Calculated properties

According to r2SCAN, from the optical spectrum, intermetallic BaZnGa (space group P$\bar{6}$m2) has a plasma energy of the free electrons of 4.29 eV.

According to r2SCAN+rVV10, from the optical spectrum, intermetallic Sc$_7$In$_3$ (space group Immm) has a plasma energy of the free electrons of 1.84 eV.

According to r2SCAN, from the optical spectrum, ReB (rhenium boride) (space group P$\bar{6}$m2) has a plasma energy of the free electrons of 6.00 eV.

At the r2SCAN, from the optical spectrum level, Mg$_2$Al$_3$Si$_5$ (magnesium aluminum silicide) (space group Pm) shows a plasma energy of the free electrons of 3.64 eV.

At the r2SCAN+rVV10, from the optical spectrum level, LiMg$_4$Cu$_4$Ge$_4$ (lithium magnesium copper germanide) (space group Pmm2) shows a plasma energy of the free electrons of 4.93 eV.

At the r2SCAN, from the optical spectrum level, Pt$_2$InTe$_3$ (platinum indium telluride) (space group P$\bar{3}$m1) shows a plasma energy of the free electrons of 2.70 eV.

At the r2SCAN+rVV10, from the optical spectrum level, GaB$_4$N$_4$ (space group P$\bar{6}$m2) shows a plasma energy of the free electrons of 4.77 eV.

According to r2SCAN, from the optical spectrum, Y$_5$Co$_{19}$P$_{12}$ (yttrium cobalt phosphide) (space group P$\bar{6}$2m) has a plasma energy of the free electrons of 1.35 eV.

According to r2SCAN+rVV10, from the optical spectrum, LiCuGa2 (space group Fm-3m) has a plasma energy of the free electrons of 8.03 eV.

According to r2SCAN, from the optical spectrum, intermetallic SrMn$_3$Al$_9$ (space group C2/m) has a plasma energy of the free electrons of 2.54 eV.